Calculated properties

At the DFT (r2SCAN) level, cubic Ba$_{2}$MgPtO$_{6}$ (#225) shows an energy above hull of 0.0 meV/atom, a cohesive energy of 4.95 eV/atom, a states at Fermi level of 0.29 per eV per atom, an unenhanced Sommerfeld coefficient of 6.7 mJ/(mol K²), a density of 7.40 g/cm³ and a formation energy with spin-orbit coupling of -2.119 eV/atom.

At the DFT (r2SCAN) level, monoclinic WPd$_{4}$Pt (#10) shows an energy above hull of 75 meV/atom, a cohesive energy of 5.10 eV/atom, a states at Fermi level of 0.72 per eV per atom, an unenhanced Sommerfeld coefficient of 10.14 mJ/(mol K²), a density of 14.84 g/cm³ and a formation energy with spin-orbit coupling of -0.086 eV/atom.

According to DFT (r2SCAN), tetragonal Sr$_{2}$MgCu$_{4}$Zn$_{3}$ (#115) has an energy above hull of 77 meV/atom, a cohesive energy of 2.63 eV/atom, a states at Fermi level of 0.45 per eV per atom, an unenhanced Sommerfeld coefficient of 10.6 mJ/(mol K²) and a density of 5.54 g/cm³.

At the DFT (r2SCAN) level, CrRhIr6 (P4/mmm) shows an energy above hull of 18 meV/atom, a cohesive energy of 6.58 eV/atom, a states at Fermi level of 0.80 per eV per atom, an unenhanced Sommerfeld coefficient of 15.12 mJ/(mol K²), a density of 19.48 g/cm³ and a formation energy with spin-orbit coupling of -0.129 eV/atom.

At the DFT (r2SCAN) level, MgPd2Ga5 (Immm) shows an energy above hull of 70 meV/atom, a cohesive energy of 3.36 eV/atom, a states at Fermi level of 0.31 per eV per atom, an unenhanced Sommerfeld coefficient of 5.76 mJ/(mol K²) and a density of 7.19 g/cm³.

At the DFT (r2SCAN) level, orthorhombic MgZn$_{2}$In (#38) shows an energy above hull of 99 meV/atom, a cohesive energy of 1.79 eV/atom, a states at Fermi level of 0.27 per eV per atom, an unenhanced Sommerfeld coefficient of 2.56 mJ/(mol K²) and a density of 5.92 g/cm³.

According to DFT (r2SCAN), tetragonal RuZn (#129) has an energy above hull of 44 meV/atom, a cohesive energy of 3.96 eV/atom, a states at Fermi level of 0.37 per eV per atom, an unenhanced Sommerfeld coefficient of 1.76 mJ/(mol K²) and a density of 10.23 g/cm³.

At the DFT (r2SCAN) level, hexagonal Nb$_{4}$ZnGeC$_{2}$ (#187) shows an energy above hull of 83 meV/atom, a cohesive energy of 6.29 eV/atom, a states at Fermi level of 0.44 per eV per atom, an unenhanced Sommerfeld coefficient of 8.32 mJ/(mol K²) and a density of 7.66 g/cm³.

At the DFT (r2SCAN) level, tetragonal LaPt$_{2}$AlSi (#129) shows an energy above hull of 0.0 meV/atom, a cohesive energy of 5.92 eV/atom, a states at Fermi level of 0.60 per eV per atom, an unenhanced Sommerfeld coefficient of 7.00 mJ/(mol K²), a density of 10.29 g/cm³ and a formation energy with spin-orbit coupling of -1.196 eV/atom.

According to DFT (r2SCAN), monoclinic Sc$_{4}$SnO (#15) has an energy above hull of 111 meV/atom, a cohesive energy of 5.00 eV/atom, a states at Fermi level of 0.38 per eV per atom, an unenhanced Sommerfeld coefficient of 5.40 mJ/(mol K²), a density of 4.49 g/cm³ and a formation energy with spin-orbit coupling of -1.300 eV/atom.

At the DFT (r2SCAN) level, cubic LaV$_{2}$Al$_{20}$ (#227) shows an energy above hull of 0.0 meV/atom, a cohesive energy of 3.92 eV/atom, a states at Fermi level of 0.35 per eV per atom, an unenhanced Sommerfeld coefficient of 18.9 mJ/(mol K²) and a density of 3.41 g/cm³.

According to DFT (r2SCAN), tetragonal HfPd$_{6}$Ga (#123) has an energy above hull of 17 meV/atom, a cohesive energy of 4.91 eV/atom, a states at Fermi level of 0.29 per eV per atom, an unenhanced Sommerfeld coefficient of 5.52 mJ/(mol K²), a density of 12.06 g/cm³ and a formation energy with spin-orbit coupling of -0.687 eV/atom.

According to DFT (r2SCAN), cubic CaPd$_{4}$In (#216) has an energy above hull of 75 meV/atom, a cohesive energy of 4.05 eV/atom, a states at Fermi level of 0.44 per eV per atom, an unenhanced Sommerfeld coefficient of 6.24 mJ/(mol K²) and a density of 8.91 g/cm³.

According to DFT (r2SCAN), tetragonal Sc$_{5}$ZnIn$_{4}$ (#123) has an energy above hull of 11 meV/atom, a cohesive energy of 3.64 eV/atom, a states at Fermi level of 0.50 per eV per atom, an unenhanced Sommerfeld coefficient of 11.8 mJ/(mol K²) and a density of 5.77 g/cm³.

According to DFT (r2SCAN), orthorhombic Cr$_{3}$N (#20) has an energy above hull of 162 meV/atom, a cohesive energy of 4.08 eV/atom, a states at Fermi level of 0.41 per eV per atom, an unenhanced Sommerfeld coefficient of 3.84 mJ/(mol K²) and a density of 6.14 g/cm³.

At the DFT (r2SCAN) level, Ce2Pt7Si4 (Pnma) shows an energy above hull of 16 meV/atom, a cohesive energy of 6.18 eV/atom, a states at Fermi level of 0.55 per eV per atom, an unenhanced Sommerfeld coefficient of 16.9 mJ/(mol K²), a density of 13 g/cm³ and a formation energy with spin-orbit coupling of -1.047 eV/atom.

According to DFT (r2SCAN), triclinic EuMoO$_{4}$Br (#2) has an energy above hull of 0.0 meV/atom, a cohesive energy of 5.34 eV/atom, a states at Fermi level of 0.36 per eV per atom, an unenhanced Sommerfeld coefficient of 5.95 mJ/(mol K²) and a density of 5.00 g/cm³.

According to DFT (r2SCAN), hexagonal ScAu$_{4}$Zn$_{6}$ (#187) has an energy above hull of 71 meV/atom, a cohesive energy of 2.71 eV/atom, a states at Fermi level of 0.38 per eV per atom, an unenhanced Sommerfeld coefficient of 9.8 mJ/(mol K²), a density of 10.76 g/cm³ and a formation energy with spin-orbit coupling of -0.315 eV/atom.

At the r2SCAN+rVV10 level, orthorhombic Y$_{5}$Rh$_{2}$Te$_{2}$ (#64) shows an energy above hull of 16 meV/atom, a cohesive energy of 5.38 eV/atom, a states at Fermi level of 0.47 per eV per atom, an unenhanced Sommerfeld coefficient of 9.99 mJ/(mol K²), a density of 6.48 g/cm³ and a formation energy with spin-orbit coupling of -1.110 eV/atom.

According to DFT (r2SCAN), Cs3Ba2CeO6 (C2/m) has an energy above hull of 47 meV/atom, a cohesive energy of 4.60 eV/atom, a states at Fermi level of 0.78 per eV per atom, an unenhanced Sommerfeld coefficient of 22.2 mJ/(mol K²) and a density of 5.67 g/cm³.

According to DFT (r2SCAN), 3C-BaRuO$_{3}$ has an energy above hull of 32 meV/atom, a cohesive energy of 5.39 eV/atom, a states at Fermi level of 0.24 per eV per atom, an unenhanced Sommerfeld coefficient of 2.90 mJ/(mol K²) and a density of 7.32 g/cm³.

According to r2SCAN+rVV10, CrSnSe4 (C2/m) has an energy above hull of 64 meV/atom, a cohesive energy of 3.51 eV/atom, a states at Fermi level of 0.51 per eV per atom, an unenhanced Sommerfeld coefficient of 7.26 mJ/(mol K²), a density of 5.76 g/cm³ and a formation energy with spin-orbit coupling of -0.506 eV/atom.

At the DFT (r2SCAN) level, monoclinic Zr$_{4}$Ni$_{2}$Ga$_{5}$ (#10) shows an energy above hull of 127 meV/atom, a cohesive energy of 4.77 eV/atom, a states at Fermi level of 0.48 per eV per atom, an unenhanced Sommerfeld coefficient of 12.5 mJ/(mol K²) and a density of 7.28 g/cm³.

At the DFT (r2SCAN) level, tetragonal YRu$_{2}$Ge$_{2}$B (#123) shows an energy above hull of 91 meV/atom, a cohesive energy of 5.67 eV/atom, a states at Fermi level of 0.41 per eV per atom, an unenhanced Sommerfeld coefficient of 5.82 mJ/(mol K²) and a density of 7.97 g/cm³.

According to r2SCAN+rVV10, BaSc2P2 (I4/mmm) has an energy above hull of 91 meV/atom, a cohesive energy of 4.84 eV/atom, a states at Fermi level of 0.40 per eV per atom, an unenhanced Sommerfeld coefficient of 4.70 mJ/(mol K²) and a density of 3.83 g/cm³.

According to r2SCAN+rVV10, hexagonal V$_{3}$Te$_{4}$ (#176) has an energy above hull of 68 meV/atom, a cohesive energy of 4.07 eV/atom, a states at Fermi level of 0.43 per eV per atom, an unenhanced Sommerfeld coefficient of 7.14 mJ/(mol K²), a density of 6.05 g/cm³ and a formation energy with spin-orbit coupling of -0.522 eV/atom.

According to DFT (r2SCAN), orthorhombic Sc$_{3}$CSb (#65) has an energy above hull of 17 meV/atom, a cohesive energy of 5.33 eV/atom, a states at Fermi level of 0.50 per eV per atom, an unenhanced Sommerfeld coefficient of 5.90 mJ/(mol K²), a density of 4.72 g/cm³ and a formation energy with spin-orbit coupling of -0.877 eV/atom.

According to DFT (r2SCAN), Ni2InSn (Pmm2) has an energy above hull of 30 meV/atom, a cohesive energy of 3.95 eV/atom, a states at Fermi level of 0.52 per eV per atom, an unenhanced Sommerfeld coefficient of 4.92 mJ/(mol K²), a density of 8.58 g/cm³ and a formation energy with spin-orbit coupling of -0.213 eV/atom.

At the DFT (r2SCAN) level, tetragonal Zr$_{3}$Pd$_{2}$In (#123) shows an energy above hull of 91 meV/atom, a cohesive energy of 5.14 eV/atom, a states at Fermi level of 0.79 per eV per atom, an unenhanced Sommerfeld coefficient of 11.10 mJ/(mol K²) and a density of 8.43 g/cm³.

At the DFT (r2SCAN) level, orthorhombic Au$_{5}$Zn$_{2}$ (#72) shows an energy above hull of 19 meV/atom, a cohesive energy of 3.01 eV/atom, a states at Fermi level of 0.23 per eV per atom, an unenhanced Sommerfeld coefficient of 3.78 mJ/(mol K²), a density of 15.73 g/cm³ and a formation energy with spin-orbit coupling of -0.146 eV/atom.

At the DFT (r2SCAN) level, CeAu2In4 (Pnma, #62) shows an energy above hull of 0.0 meV/atom, a cohesive energy of 3.44 eV/atom, a states at Fermi level of 0.34 per eV per atom, an unenhanced Sommerfeld coefficient of 5.67 mJ/(mol K²), a density of 10.15 g/cm³ and a formation energy with spin-orbit coupling of -0.542 eV/atom.

At the DFT (r2SCAN) level, orthorhombic Pd$_{5}$PtAu$_{6}$ (#71) shows an energy above hull of 34 meV/atom, a cohesive energy of 3.96 eV/atom, a states at Fermi level of 0.48 per eV per atom, an unenhanced Sommerfeld coefficient of 13.7 mJ/(mol K²), a density of 16.33 g/cm³ and a formation energy with spin-orbit coupling of -0.077 eV/atom.